Simulation summary

1. tetragonal Ta₂RuCu [P4mm]: r2SCAN cell volume V 61.30 Å³, number of formula units Z 1, volume per atom 15.32 Å³
2. tetragonal La₂AsN [P4/mmm]: MACE-MPA-0 (machine-learned potential) conventional cell volume 97.88 Å³, number of formula units Z 1, volume per atom 24.47 Å³
3. monoclinic TaNbCN [Cm]: MACE-MPA-0 (machine-learned potential) volume of the conventional unit cell 90.41 Å³, number of atoms in the cell 8, volume per atom 11.30 Å³
4. sanguite (potassium trichloridocuprate(II)): r2SCAN+rVV10 cell volume 463.2 Å³, number of atoms in the cell 20, volume per atom 23.16 Å³
5. tetragonal KNa₃Ga₄O₈ [P-4]: HSE06 cell volume V 217.9 Å³, number of formula units Z 1, volume per atom 13.62 Å³
6. hexagonal zinc(II) sulfide (ZnS) [P6₃mc]: PBEsol volume of the conventional unit cell (32 atoms) 615.5 Å³
7. rhombohedral ScInO₃ [R3c]: PBE unit-cell volume (hexagonal axes, Z = 6) 375.9 Å³, volume per atom 12.53 Å³
8. B8 beryllium selenide: PET-OMat-S+D3(BJ) (machine-learned potential) unit cell volume 56.99 Å³, number of atoms in the cell 4